Computed values

formula, space group, system, functional, percentage ratio of third-order to harmonic forces under classical thermal sampling, percentage contribution of four-phonon processes to the scattering of heat-carrying phonons, coherence contribution to lattice thermal conductivity in percent
Ag2Zn2TeO6, C2/m, at 300 K, DFT-r2SCAN, 16, 17, 6
As2Se2S, C2/m, at 300 K, r2SCAN+rVV10, 17, 18, 16